Simulation summary

1. CuInHfS3 [Cmcm]: r2SCAN (remark: without LO-TO splitting) maximum zone-center phonon frequency (no LO-TO splitting) 347 cm-1